DFT results

- GaAlO3 (space group R32, no. 155), vacant Al site (VAl): HSE 300 K emission peak width (FWHM) for capture of a CBM electron by the -2 charge state 0.78 eV
- Sc2PdGa (space group Pmma, no. 51): r²SCAN mass per unit volume 6.03 g/cm3
- GaAl5 (space group P-3m1, no. 164): r²SCAN closest Al–Al contact distance 2.80 Å, shortest Ga–Al bond length 2.82 Å
- SrPbF6 (space group Fm-3m, no. 225): r2SCAN shifted to the HSE06 gap direct-transition absorption onset at α = 10 × 10⁴ cm⁻¹ 6.64 eV, α at 589 nm (direct transitions only) 0.00 per μm, ideal solar cell efficiency η (thickness L = 0.5 μm, direct absorption) 0.0 %
- Ag2ZnGeTe4 (space group I-4, no. 82): r2SCAN+rVV10 valence-band hole effective mass within the ab plane 0.47 m0, hole effective mass along c 0.24 m0
- Ni12SnGe3 (space group P4/mmm): r²SCAN shear modulus μ 95.0 GPa, Young's modulus (Y) 247 GPa, Poisson's ratio σ 0.30, mass per unit volume 9.47 g/cm3, bulk modulus of elasticity 207 GPa, Ranganathan–Ostoja-Starzewski anisotropy index 0.30
- anatase TiO2 (space group I41/amd), +2% biaxial strain in the (001) plane, other dimensions held: B3LYP theoretical E_gap 3.85 eV [expt.: unstrained TiO2 (anatase, I41/amd): band gap = 3.2 eV (bulk value)]
- PtTe2 (space group P6_3mc, no. 186): r2SCAN+rVV10 reflectivity at 450 nm 58 %, reflectivity at 550 nm 52 %, reflectivity at 633 nm 53 %, reflectivity at 650 nm 52 %
- Rb2PaPuO6 (space group P4/mmm, no. 123): r2SCAN+U volume 16.4 Å3/atom
- C8H22CeCl3O3 (space group P-1, no. 2): r2SCAN+rVV10 E_f -0.65 eV atom⁻¹
- GdTe3 (space group Cmcm): optB88-vdW (remark: the magnetic order is undecided) magnetic moment 0.00 μ_B/atom
- KV(SO4)2 (space group R-3, no. 148): r2SCAN+U mean K on-site force constant 25 N/m, mean V on-site force constant 328 N/m, mean S on-site force constant 1211 N/m, mean O on-site force constant 367 N/m
- LiLuCu2As2 (space group P-3m1, no. 164): r²SCAN reflectivity at 450 nm 45 %, reflectivity at 550 nm 44 %, reflectivity at 633 nm 47 %, reflectivity at 650 nm 47 %
- Ag2TiI6O18 (space group R-3, no. 148), absolute temperature 300 K: r²SCAN phonon thermal conductivity in the a direction inside one 100 nm grain 1.1 W/(m K), κ_L ∥ b (within one 100 nm grain) 1.1 W/(m K), phonon thermal conductivity in the c direction inside one 100 nm grain 0.81 W/(m K)
- Tl3La3US8 (space group R-3m, no. 166): r2SCAN+rVV10 electron effective mass in the ab plane 18 m0, m_e* along c 49 m0
- Rb3NaNi2Cl9 (space group P-3m1, no. 164): HSE theoretical E_gap 0.00 eV
- FeSeS (space group P2/m, no. 10): r²SCAN volume 15.0 Å3/atom
- Y3SeS2 (space group P-3m1): r²SCAN luminous transmittance of a 10 nm thick film 75 %, width of the hyperbolic region 0.00 eV, mean imaginary part of the interband dielectric function from 800 to 2500 nm 13
- Ba2ZnBi2 (space group Ibam, no. 72): r2SCAN+rVV10 vibrational free energy F_vib at T = 50 K 13 meV per atom, vibrational free energy F_vib at T = 100 K 4 meV per atom, vibrational free energy F_vib at T = 200 K -30 meV per atom, vibrational free energy F_vib at T = 298 K -77 meV per atom, vibrational free energy F_vib at T = 600 K -264 meV per atom, vibrational free energy F_vib at T = 1000 K -572 meV per atom
- CoAl (110)/Sr-terminated SrHfO3 (101): r2SCAN+rVV10 with HSE06 band edges n-type Schottky barrier 2.13 eV
- (1 0 0) Na4InBr5 surface (space group I4/m, no. 87), t_film = 14.4 Å: r2SCAN+D4 specific surface energy 0.21 J/m2
- Ca4Mg3Au (space group P4/mmm, no. 123): r²SCAN real part of the dielectric function at 633 nm -6.6, imaginary part of the relative permittivity at 633 nm 7.4
- IrPt2Zn4 (space group Cmmm, no. 65): r²SCAN width of the hyperbolic region 0.00 eV, mean imaginary part of the interband dielectric function from 800 to 2500 nm 40
- (1 0 0) Mo2N surface (space group Fd-3m, no. 227): r²SCAN specific surface energy 2.30 J/m2